First-principles data

silyl fluoride (SiH3F) (P21/c, no. 14) by HSE06+D3 → volume of the unit cell 272.9 Å³, number of atoms in the cell 20, volume per atom 13.64 Å³
Tb2Cd3Si3O12 (Ia-3d, no. 230) by DFT (PBEsol) → volume of the unit cell 1952 Å³, number of atoms in the cell 160